First-principles data

Calculations on Ca3Pd2Sn4 (C2/m, #12) with r2SCAN yield an Im ε_inter at ħω = 0.5 eV of 52, an Im ε_inter at ħω = 0.75 eV of 31, an Im ε_inter at ħω = 1 eV of 31, an Im ε_inter at ħω = 1.25 eV of 25, an Im ε_inter at ħω = 1.5 eV of 18 and an Im ε_inter at ħω = 2 eV of 13.
Calculations on RbMnOsO6 (P312, #149) with r2SCAN yield an E_f of -1.54 eV/atom.